First-principles data

According to HSE06, the (110) facet of yttrium aluminum garnet (Al5O12Y3) (outermost layer a half-occupied layer of Al, subsurface O, from the bulk band edges) has a surface electron affinity (EA) of 1.64 eV.
At the HSE06 level, the (11-1) facet of Li2Se3Sn (Cc, no. 9) (outermost layer a half-occupied layer of Se, subsurface Sn, from the bulk band edges) shows a surface electron affinity (EA) of 4.95 eV.
According to r2SCAN, the (100) facet of MgMo2O7 (P21/c, no. 14) (outermost layer O, subsurface O and Mo, from the bulk band edges) has a surface electron affinity (EA) of 5.58 eV.
At the PBEsol level, the (100) facet of Cu2GeSe3 (Cmc21, no. 36) (17.5 Å film) shows a surface electron affinity (EA) of 4.41 eV.
At the HSE06 level, the (110) facet of ordered InTe0.5S0.5 (Pmn21, no. 31) (12.5 Å film) shows a surface electron affinity (EA) of 3.77 eV.
According to HSE06+D3, a nanosheet of SSeW (Pnnm, no. 58) (1 layer) has a surface electron affinity (EA) of 3.42 eV.
According to r²SCAN+rVV10, the (100) facet of Ba2Bi2Cd (Cmc21, no. 36) (7.5 Å film) has a surface electron affinity (EA) of 3.23 eV.
According to HSE06, the (110) facet of Cu2GeS2Te (Imm2, no. 44) (outermost layer a half-occupied layer of Te, subsurface Cu, from the bulk band edges) has a surface electron affinity (EA) of 4.68 eV.
According to HISS, the (010) facet of Cd3HgSeTe3 (Cm, no. 8) (11.3 Å film) has a surface electron affinity (EA) of 4.06 eV.
At the HSE06 level, the (310) facet of skutterudite IrP3 (outermost layer a half-occupied layer of Ir, subsurface P, from the bulk band edges) shows a surface electron affinity (EA) of 3.47 eV.
According to HISS, a (100) film of HgTlCl (about 9 Å thick (on the ordered crystal's own axes), with Br for the outermost Cl) has an electron affinity (EA) of 3.90 eV.
At the HSE06 level, the (010) facet of FHfS2Tl (P21/m, no. 11) (12.7 Å film) shows a surface electron affinity (EA) of 3.91 eV.
At the HSE06 level, the (010) facet of Cu2GeO3 (Cc, no. 9) (outermost layer O, subsurface Cu, from the bulk band edges) shows a surface electron affinity (EA) of 4.30 eV.
At the HSE06 level, the (110) surface of AgZn2GaS4 (I-42m) (ending in S over 2 Zn, from the bulk band edges) shows a surface electron affinity (EA) of 4.06 eV.
At the HSE06 level, the (110) facet of MgMnO6Si2 (C2/c, no. 15) (outermost layer O, subsurface Mn, from the bulk band edges) shows a surface electron affinity (EA) of 2.56 eV.
At the r2SCAN level, the (10-11) facet of Ba4HfO6 (R-3c, no. 167) (outermost layer Ba, subsurface O, from the bulk band edges) shows a surface electron affinity (EA) of 0.46 eV.